DFT results

| crystal | symmetry | method | remark | enthalpy of mixing ΔH_mix from the P4/mmm end members TiCrIr6 and TiCrRu6 [meV/atom] |
|---|---|---|---|---|
| Ir2Ru4CrTi | Cmmm | WC | doubtful: it includes the strain energy of another functional's geometry | -33.46 |